Simulation summary

crystal, symmetry, theory, remark, net spin moment [μ_B/atom]
MnW₆O₁₂, R3̄, r2SCAN, the magnetic order is undecided, 0.26